Within r2SCAN+SOC, Y₂CoC₄ (Ibam) is found to have an orbital moments (spins along c, Co) of 0.019 μB.
Within DFT (r2SCAN), Ba₂InO₃F (P4/nmm) is found to have a mean on site force constant (Ba) of 101 N/m, a mean on site force constant (In) of 301 N/m, a mean on site force constant (O) of 137 N/m and a mean on site force constant (F) of 32 N/m.
Within DFT (r2SCAN), SrMg₂Au₃ (Cmcm) is found to have an interband ε2 (0.5 eV) of 70, an interband ε2 (0.75 eV) of 53, an interband ε2 (1 eV) of 45, an interband ε2 (1.25 eV) of 26, an interband ε2 (1.5 eV) of 18 and an interband ε2 (2 eV) of 14.
Within the study of adsorption in HSE06+D4 (starting from r2SCAN+rVV10's structures), the barium hafnium sulfide (100) surface (Pnma) (slab: large) is found to have an adsorption energy of CO by HSE06+D4 of -0.73 eV.
KNaRb₂Se₂ (P4mm) was studied in DFT-PBEsol, where its extinction coefficient at 193 nm equals 0.950.
Zn4MnO5 (P3m1) was studied in r2SCAN+U, where its formation energy equals -1.75 eV/atom.
Within r2SCAN+SOC, Sc₈In₂AlGa (Imm2) ((100) in-plane biaxial strain of +4.5%) is found to have a calculated band gap of 0.00 eV.
Within DFT (r2SCAN), La₂MgRu₂ (C2/c) is found to have an absorption of a small sphere in water (400 to 700 nm) of 12 μm²/μm³ and an absorption of a small sphere in water (700 to 1350 nm) of 4.4 μm²/μm³.
BaLaGaO₄ (P2₁2₁2₁) was studied in DFT (r2SCAN), where its field gradient Vzz (Ba) equals -11.5 ×10²¹ V/m², its field gradient's asymmetry (Ba) equals 0.86, its quadrupole coupling size (Ba) equals 65.7 MHz, its highest NQR line (Ba) equals 36.7 MHz, its field gradient Vzz (La) equals 9.03 ×10²¹ V/m² and its field gradient's asymmetry (La) equals 0.70.
Ni₇Cu (Fm3̄m) (using the Pd₇Cu cell parameters) was studied in r2SCAN+rVV10, where its spin polarisation near the Fermi level equals -75.83 % and its largest spin moment on one atom equals 0.897 μB.
Within DFT (r2SCAN), Rh₂GeS₅ (P1̄) is found to have a calculated band gap of 0.53 eV.
Within r2SCAN with HSE06 band edges, a nitrogen substitutional on oxygen in BaMgTe₂O₇ (Ama2) (4b (0.25 0.49 0.96), allowed μi giving the lowest defect E_form) is found to have a formation energy with Fermi level at valence band top (charge +3) of 0.32 eV, a formation energy with Fermi level at valence band top (charge +2) of 1.30 eV, a formation energy with Fermi level at valence band top (charge +1) of 2.32 eV, a formation energy with Fermi level at valence band top (charge 0) of 4.05 eV and a formation energy with Fermi level at valence band top (charge -1) of 6.23 eV.
Rb(NH₃)₂Br (C2/c) was studied in r2SCAN+rVV10, where its distance to the next valence band equals 0.16 eV.
Within DFT (r2SCAN), AuScGeS₃ (Cmcm) is found to have an elastic constant (C11) of 93.4 GPa, an elastic constant (C12) of 34.9 GPa, an elastic constant (C13) of 33.4 GPa, an elastic constant (C22) of 68.4 GPa, an elastic constant (C23) of 28.2 GPa and an elastic constant (C33) of 192 GPa.
Ti₃MoSi₂ (P3̄m1) was studied in MS-PBEl, where its density of states within about 0.2 eV of the Fermi level equals 0.656 states/eV per atom.
C₁₆H₂₄AgKN₄O₁₂ (I4/m) was studied in r2SCAN+rVV10, where its gap slope with pressure equals 97.5 meV/GPa, its calculated gap slope with log volume equals -1.96 eV, its calculated least direct gap slope with log volume equals -1.96 eV and its hydrostatic bulk modulus equals 20.1 GPa.
MnRu5Ga4 (P4/mmm) was studied in DFT (r2SCAN), where its electrons per atom (filled shells, Ga 4p) equals 2.1 and its band centre from the Fermi level (filled shells, Ga 4p) equals -4.01 eV.
SrMnIrO6 (P312) (at 300 K) was studied in r2SCAN+U, where its median free path (heat carriers) equals 29 nm, its median speed (heat carriers) equals 2.6 km/s and its median lifetime (heat carriers) equals 12 ps.
Within r2SCAN+U, LiFe₄(PO₄)₄ (C2) is found to have a magnetisation of 0.044 T.
a-Ge₄₆Si₁₅Se₃₄Te₅ was studied in r2SCAN+rVV10 (remark: a learned potential made the glass), where its density equals 4.48 g/cm³.
Within DFT-PBEsol, Rh₄Ni (I4/m) (under 5 GPa pressure) is found to have a density of states within about 0.2 eV of the Fermi level of 1.450 states/eV per atom.
potassium niobate (Pm3̄m) was studied in r2SCAN+rVV10, where its isotropic shear modulus equals 127 GPa, its isotropic Young's modulus equals 315 GPa, its isotropic Poisson's ratio equals 0.237, its elastic constant C11 equals 436 GPa, its elastic constant C12 equals 81.7 GPa and its elastic constant C13 equals 81.7 GPa. Measurements on it find a C11 of 255 GPa (cubic, high-temperature cubic phase) and a C12 of 80 GPa (cubic, high-temperature cubic phase).
Within r2SCAN with the gap of G0W0@r2SCAN, with independent particles, Ac₂Ti₂O₇ (Cmc2₁) (gap: G0W0, wavelength: 193, period: 100, width: 30, height: 150) is found to have a film's refractive index n at 193 nm of 2.69 and a film's extinction coefficient k at 193 nm of 1.14.
Within a dielectric-dependent hybrid+SOC, β-Al0.75Ga1.25O3/β-Al0.25In0.25Ga1.5O3 on β-Ga2O3(010) is found to have an electron barrier from the first layer into the second of -0.757 eV, a calculated first layer's gap of 5.781 eV and a calculated second layer's gap of 5.016 eV.
Within r2SCAN+rVV10 shifted to the HSE06 gap, bismuth monochloride (C2/m) is found to have a refractive index at long wavelengths of 2.94, an electronic permittivity of 8.61, a refractive index at 589 nm of 3.41, a birefringence at long wavelengths of 0.422, a birefringence at 589 nm of 1.484 and an onset of direct absorption at 1 per μm of 1.11 eV.
NiCuTe (F-43m) (at 5 GPa) was studied in DFT (r2SCAN), where its volume equals 15.8 Å³/atom.
Within r2SCAN+SOC, Ag₂CdSiSeS₃ (Cm) is found to have a valence spin splitting of 21 meV, a conduction spin splitting of 1 meV and a conduction spin splitting coefficient α of 0.12 eV Å.
The fluorine–vacancy pair moving on the oxygen sublattice in tetragonal strontium titanate (I4/mcm) (q = +3) was studied in DFT (r2SCAN) (remark: The guest and the vacancy have formal charges of one sign, so they may repel, and be kept together only by the definition), where its migration barrier (in all three dimensions) equals 0.57 eV and its top of the highest hop in which the guest moves equals 0.55 eV.
In2Se3-tet on PtS2 was studied in HSE06 with r2SCAN's spin-orbit shift, where its calculated lower sheet's gap equals 2.62 eV and its calculated upper sheet's gap equals 1.50 eV.
the Cr₂Al (101) surface (I4/mmm) (Cr termination above Al) was studied in DFT (r2SCAN), where its outer atoms move out from slab middle (Cr) equals 0.16 Å.
Within r2SCAN+rVV10 with HSE06 band edges, an aluminum substitutional on germanium in Cu₂ZnGeTe₃S (Cm) (under the most favorable growth conditions for the defect) is found to have a formation energy with Fermi level at valence band top (charge 0) of 0.66 eV and a formation energy with Fermi level at valence band top (charge -1) of 0.71 eV.
Within r2SCAN+rVV10, C₂H₄N₄O₃S (P2₁/c) is found to have an electron effective mass of 1.60 m_e.